[r2SCAN] TiV2C3 (#12): average volume per atom = 9.3 Å³/atom
[r2SCAN+rVV10] CsTl3Sn4S6 (R3): average volume per atom = 33.2 Å³/atom
[HISS] CaCo2SiPb (#107): average volume per atom = 17.6 Å³/atom
[PET-OMat-S (machine-learned potential)] Cu2MnSiSSe3 (#8): average volume per atom = 21.1 Å³/atom